DFT results

With PBE, we obtain for BaFe2O4 (Ama2) a total spin moment per formula unit of 0.00 μB.